DFT results

LaTh4GaAs4 (I4/m), spin-orbit: if heavy | Ziman's formula (on r2SCAN's electron-phonon coupling, with PBEsol's spin-orbit correction) | rise of the phonon-limited resistivity with temperature at 300 K in r2SCAN, with any correction for spin-orbit coupling 0.354 % per K
monoclinic cadmium phosphide (CdP4) (P21/c, #14), p-type carriers | HSE06+SOC | highest power factor over relaxation time (300 K) 12 ×10¹⁰ W/(m K² s) | highest power factor over relaxation time (600 K) 33 ×10¹⁰ W/(m K² s) | highest power factor over relaxation time (900 K) 55 ×10¹⁰ W/(m K² s)
tetragonal In3N2As (I-4m2, #119) | WC | density of states within about 0.2 eV of the Fermi level 0.168 states/eV per atom
triclinic lanthanum copper tungsten oxide (LaCuW2O8) (P-1, #2) | DFT-HSE06 | net moment 0.00 μB/atom